Computed values

Cd3Zn3Se2Te4 (Cm) by r2SCAN => average distance from the Se site to its 4 nearest neighbors 2.612 Å